First-principles data

compound	symmetry	functional	band centre from the Fermi level (filled shells, S 3p) [eV]
La4SnAsS2	P2/m, no. 10	r²SCAN+rVV10	-4.27